Calculated properties

compound; space group; functional; result
RbYTe2; R-3m; PBEsol; static k value 13.0
Mn2Ba2SbAsF2; Pmma, no. 51; r2SCAN; CBM effective mass 2.32 m_0